First-principles data

compound, symmetry, system, method, electron work function [eV]
SZr, -, "(100)-oriented film, roughly 9 Å in thickness, outermost S sites occupied by O", HSE06, 3.14
Sc4Co7Ge6, Im-3m, "(110) surface, ending in half a plane of Co over 2 Ge", r²SCAN, 4.44
Ni₃Ta(1 0 0) slab, Pmmn, terminated by Ni3Ta over Ni3Ta, r²SCAN, 4.89
WAlCN, P63mc, (10-10) surface, r²SCAN, 4.06
NiPZr₂(1 0 0) slab, P2₁/m, terminated by P over Zr, r²SCAN, 4.06
Sc3SbSe2, C2/c, "(10-1) surface, ending in Sc3SbSe2 over Sc3SbSe2", r²SCAN, 3.39
Al₁₆Ni₇Ti₆(1 1 0) slab, Fm-3m, terminated by Ti₂Al₂ over 2 Al, r²SCAN, 4.25
MoTa₄, -, "(100)-oriented film, ~11 Å thick ({210} of the parent cubic lattice), outermost Ta replaced by Nb", PBEsol, 3.97